r2SCAN meta-GGA gives Sr3Pt4In2 [C2/m] a plasma energy ħω_p of 3.86 eV, an rms band velocity at the Fermi level of 5.52 ×10⁵ m/s, a ρ<sub>0</sub> × λ of 20.0 ×10⁻¹⁶ Ω m², a minimum plasma frequency of 2.24 eV, a largest principal plasma frequency of 5.15 eV and a ρ × λ (best axis) of 12.2 ×10⁻¹⁶ Ω m².
r2SCAN meta-GGA gives LaNb<sub>4</sub>S<sub>8</sub> [C2/m] a V<sub>zz</sub>(La) of -20.8 ×10²¹ V/m², an EFG asymmetry parameter η at the La site of 0.30, an unsigned quadrupole coupling constant (QCC) of La of 104 MHz and a highest La NQR frequency of 22.0 MHz.